According to r2SCAN shifted to the HSE06 gap, Sc4Hf3O12 (P1) has a refractive index at 589 nm at 36° to the c axis of 2.05, a RI at 589 nm (vibration direction 40° from b) of 2.07 and a refractive index at 589 nm at 54° to the c axis of 2.07.
At the r2SCAN with HSE06 band edges level, antisite Hf on the Mg sublattice in HfMg2O4 (C2/m) (remark: further charges may be stable) shows a number of unpaired electrons (q = +2) of 0.00, a number of unpaired electrons (q = +1) of 1 and a number of unpaired electrons (q = 0) of 0.00.
According to DFT (r2SCAN), a neutral Ir vacancy defect in Ir2Si2Y (P4/nmm) (Wyckoff position 2a at (0.75, 0.25, 0), Ir-rich limit) has an unrelaxed formation energy E_f of 2.91 eV and a change in total magnetic moment of 0.0 Bohr magnetons.
At the r2SCAN+rVV10 with HSE06 band edges level, tetragonal MoSi2(101)/rhombohedral Ge4As2Te7(0001) (remark: this method failed a lab check: a barrier's change between two metals on one substrate) shows a hole injection barrier of 0.0965 eV.